Computed values

Compound & Space group & Method & Calculated band gap by G0W0, before the exciton [eV] \\
\hline
Ti$_2$Sn$_3$O$_{10}$ & Cmm2 & G0W0@r2SCAN, before the exciton & 3.88 \\